monoclinic Pt$_5$In (C2/m)
functional: r²SCAN
width of the hyperbolic frequency range: 0.00 eV
average interband dielectric loss factor ε″ over the 800–2500 nm band: 55

orthorhombic SrSeO$_3$ (Pnma)
functional: r²SCAN
stiffness coefficient c$_{11}$: 93.4 GPa
stiffness coefficient c$_{12}$: 20.4 GPa
stiffness coefficient c$_{13}$: 29.8 GPa
stiffness coefficient c$_{22}$: 112 GPa
stiffness coefficient c$_{23}$: 43.8 GPa
stiffness coefficient c$_{33}$: 119 GPa

tetragonal Sr$_4$As$_2$O (I4/mmm), arsenic self-interstitial
functional: r2SCAN+rVV10 with HSE06 band edges
free-to-bound emission linewidth at 300 K (electron capture in charge state 0): 0.38 eV

orthorhombic InGaPSb (Pmn2$_1$), constrained to the InGaAsSb lattice
functional: AM05
DOS near E$_F$ (about ±0.2 eV): 0.022 states/eV per atom

cubic MgZn$_7$Se$_8$ (F$\bar{4}$3m), chromium incorporated on the magnesium sublattice
functional: r2SCAN with HSE06 band edges
zero-phonon line for electron capture in charge state +1: 1.55 eV
Franck–Condon shift for electron capture at charge +1: 0.27 eV
avg. phonon energy (e⁻ capture at q = +1): 24 meV
lower limit on the Huang–Rhys factor for electron capture by a center of charge +1: 11.5
classical electron capture barrier for charge state +1: 1.51 eV
emission peak energy for radiative electron capture in charge state +1: 1.28 eV

monoclinic RbNiNpSe$_3$ (P2$_1$/m)
functional: HSE
calculated bandgap: 0.00 eV

orthorhombic LaAuO$_3$ (Pbcm)
functional: r²SCAN
ε(0): 13.7

La2MgCo2 (P4/mbm)
functional: r²SCAN
E$_{form}$: 0.04 eV atom⁻¹